Cu<sub>3</sub>NbSe<sub>2</sub>S<sub>2</sub> (No. 35), substitutional terbium on the copper site, 4c (0.25, 0.25, 0.48) by r²SCAN with HSE06 band edges (remark: further charges may be stable) -> zero-phonon line for electron capture in charge state +2 1.42 eV, relaxation energy E<sub>rel</sub> (electron capture, initial charge +2) 0.14 eV, mean phonon energy ħω for electron capture at q = +2 23 meV, lower bound on the HR factor for electron capture at charge +2 6.2, classical barrier for nonradiative electron capture in the +2 charge state 2.82 eV, free-to-bound emission peak (radiative electron capture, initial q = +2) 1.28 eV